Q: What does r²SCAN+rVV10 with HSE06 band edges give for trigonal La$_2$O$_2$S (0001)/InSe (0001) (P6$_3$/mmc)?
A: The E$_v$(La$_2$O$_2$S) - E$_v$(InSe) is 0.186 eV and the E$_c$(La$_2$O$_2$S) - E$_c$(InSe) is 3.15 eV.

Q: What does r²SCAN+rVV10 with HSE06 band edges give for trigonal SrMg$_2$As$_2$ (10$\bar{1}$1)/tetragonal K$_2$PdCl$_4$ (201)?
A: The E$_v$(SrMg$_2$As$_2$) - E$_v$(K$_2$PdCl$_4$) is 2.49 eV and the E$_c$(SrMg$_2$As$_2$) - E$_c$(K$_2$PdCl$_4$) is 1.30 eV.